First-principles data

Q: What does DFT (r2SCAN) give for rhombohedral Al7Ca3Zn2 (R-3m)?
A: The ΔH_f is -0.32 eV atom⁻¹.

Q: What does DFT (r2SCAN) give for tetragonal Ge2IrMnSr (I-4m2)?
A: The bulk modulus is 81 GPa.

Q: What does DFT (r2SCAN) give for monoclinic SSe3Te2Y4 (C2) (remark: doubtful)?
A: The harmonic mean of the directional hole effective masses is 0.394 mₑ.

Task: estimate the r2SCAN shifted to the HSE06 gap with spin–orbit coupling result for monoclinic Ba2Bi3Ca2 (C2/m).
Answer: RI at 589 nm (vibration direction 57° from a) 3.27, refractive index at 589 nm for light polarized along b 3.66 and refractive index at 589 nm at 20° to the c axis 3.68

Q: What does r2SCAN+rVV10 give for tetragonal Ag2CdSnTe4 (I-42m)?
A: The rms vibrational amplitude of silver in the c direction at 298 K is 0.213 Å, the √⟨u_⊥c²⟩ of Ag at 298 K is 0.195 Å, the rms vibrational amplitude of cadmium in the c direction at 298 K is 0.173 Å, the √⟨u_⊥c²⟩ of Cd at 298 K is 0.158 Å, the rms vibrational amplitude of tin in the c direction at 298 K is 0.128 Å and the √⟨u_⊥c²⟩ of Sn at 298 K is 0.126 Å.

Q: What does DFT (r2SCAN) give for tetragonal Ga2MgRu4Sc (P4/mmm)?
A: The modulus of the magnesium nuclear quadrupole coupling e²Qq/h is 2.14 MHz, the highest zero-field quadrupole resonance frequency of the Mg nuclei is 0.643 MHz, the principal component of the electric field gradient at the ruthenium site is -2.05 ×10²¹ V/m², the η of the EFG at Ru is 0.58, the modulus of the ruthenium nuclear quadrupole coupling e²Qq/h is 22.8 MHz and the highest zero-field quadrupole resonance frequency of the Ru nuclei is 6.47 MHz.

Q: What does DFT (r2SCAN) give for Ag2TeS (C2)?
A: The DOS at E_F with SOC is 0.34 per eV per atom.

Q: What does DFT (r2SCAN) give for tetragonal CoGa2S4 (I-42m)?
A: The convex hull distance ΔE_hull is 6 meV atom⁻¹, the cohesion energy is 3.91 eV atom⁻¹ and the crystal density is 3.77 g/cm3.

Q: What does DFT (r2SCAN) give for La3FeSn (Pm-3m)?
A: The distance between the nearest lanthanum and iron atoms is 2.61 Å and the distance between the nearest lanthanum and tin atoms is 3.70 Å.

Q: What does DFT (r2SCAN) give for orthorhombic Co3Ni (Pmm2)?
A: The d ln M/d ln V is 0.57 and the bulk modulus B is 224 GPa.

Task: estimate the DFT (r2SCAN) result for monoclinic AlAs2LiO7 (C2).
Answer: stiffness matrix element C44 46.8 GPa, stiffness matrix element C55 75.3 GPa, stiffness matrix element C66 46.7 GPa, stiffness matrix element C15 -8.9 GPa, stiffness matrix element C25 2.6 GPa and stiffness matrix element C35 8.4 GPa

Q: What does r2SCAN+rVV10 give for hexagonal BeO(10-10)/rhombohedral CsICl2(12-32)?
A: The work of interfacial separation is 0.28 J m⁻², the shortest interatomic distance across the interface is 2.27 Å and the interfacial dipole is 0.44 eV.

Q: What does DFT-PBEsol give for rhombohedral Br3CsSr (11-20) (R3c) (12.5 Å thick layer)?
A: The calculated electronic band gap is 4.12 eV.

Q: What does DFT-PBEsol give for a film, in (100) orientation, of Al2Mo2Ti (thickness ≈ 10 Å, indices referred to the ordered cell, Pt substituted for the outermost Al)?
A: The nearest-neighbor distance averaged over all atoms is 2.543 Å, the thickness d from the bottommost to the topmost atom is 8.591 Å and the nearest-neighbour separation between a substitutional atom and the host film is 2.564 Å.

Q: What does hybrid DFT (HSE06) give for monoclinic Ag3Br7Zr (Cm)?
A: The calculated electronic band gap is 2.96 eV.

Q: What does DFT (r2SCAN) give for orthorhombic In8La3Mg3 (Immm)?
A: The energy width ΔE of the hyperbolic window is 0.00 eV and the average imaginary part of the interband relative permittivity (800–2500 nm) is 43.